Simulation summary

Crystal	Space group	System	Theory	Remark	Result
SrAgIn₂	Cmcm	neutral strontium vacancy defect, supercell size: 32 atoms, reference: pure elements	r²SCAN+SOC	doubtful: it includes the strain energy of another functional's geometry	E_form 2.38 eV
MoW3O12	Cm	-	PBE0	-	atomic volume 13.9 A^3/atom
SrHfF6	Fm-3m	-	r²SCAN	-	energy above the hull (EAH) 51 meV per atom; atomisation energy per atom 5.81 eV atom⁻¹; volumetric mass density 3.66 g cm⁻³; ΔHf (incl. SOC) -4.130 eV atom⁻¹
orthorhombic Cu2GeSe3	Imm2	-	r²SCAN	-	ε″ (interband, 3 eV) 6.3; ε″ (interband, 5 eV) 8.3
ZnAl₃	P4/mmm	-	r²SCAN	doubtful	Fermi-surface average of vF 10.97 10⁵ m/s
ZnGa₂S₄	P4̄2m	magnesium incorporated on the gallium sublattice, under the most favorable growth conditions for the defect	r²SCAN with HSE06 band edges	further charges may be stable	ΔEf(q = 0) with the Fermi energy at the VBM 1.44 eV; ΔEf(q = -1) with the Fermi energy at the VBM 2.12 eV
ZrPdGe	Pnma	holes	r²SCAN with spin–orbit coupling	The undoped crystal's own electrons and holes change the coefficient by 10 μV/K or more up to 10²⁰ per cm³ at 300 K, up to 10²¹ at 600 K and up to 10²¹ at 900 K, and the second set's often at heavier doping and lower temperature too. Those values, of which some even have their sign reversed, hang on the overlap, and on giving electrons and holes the same relaxation time. HSE06 gives these bands no gap	Seebeck coefficient at 300 K and a carrier concentration of 1e+18 cm⁻³ -24 μV K⁻¹; Seebeck coefficient at 300 K and a carrier concentration of 1e+19 cm⁻³ -23 μV K⁻¹; Seebeck coefficient at 300 K and a carrier concentration of 1e+20 cm⁻³ -4 μV K⁻¹; Seebeck coefficient at 300 K and a carrier concentration of 1e+21 cm⁻³ 56 μV K⁻¹
Zn₂PdCl₆	C2/c	-	r²SCAN+rVV10	-	theoretical minimum direct energy gap 1.81 eV
HP-clinoenstatite MgSiO₃	-	silicon vacancy defect, under the most favorable growth conditions for the defect	r²SCAN with HSE06 band edges	-	ΔEf(q = +2) with the Fermi energy at the VBM 3.93 eV; ΔEf(q = +1) with the Fermi energy at the VBM 4.57 eV; ΔEf(q = 0) with the Fermi energy at the VBM 6.09 eV; ΔEf(q = -1) with the Fermi energy at the VBM 8.74 eV; ΔEf(q = -3) with the Fermi energy at the VBM 15.34 eV; ΔEf(q = -4) with the Fermi energy at the VBM 20.30 eV
Li₄CoMnO₆	C2	-	r²SCAN+U shifted to the HSE06 gap	-	refractive index (589 nm, 4° from c) 2.31; principal refractive index at 589 nm (axis close to the bc-plane normal) 2.54; index of refraction for b-polarized light (589 nm) 2.58
Au₄SnSb	C2/m	-	r²SCAN	-	unscreened Drude plasma frequency ħω_p 7.82 eV; minimum principal-axis bare plasma energy ħω_p,min 7.16 eV; lowest plasmon energy ħω_pl 10.22 eV; plasmonic figure of merit −ε′/ε″ at 633 nm 1.2; opaque-surface solar absorptance α_sol 19 %; VLT (10 nm film) 20 %
Pt₅Zn₄In	P4/mmm	-	r²SCAN	-	Pt 5d PDOS at EF (states/eV/Pt atom) 0.17; Zn 3d PDOS at EF (states/eV/Zn atom) 0.008; In 5s PDOS at EF (states/eV/In atom) 0.036; In 5p PDOS at EF (states/eV/In atom) 0.24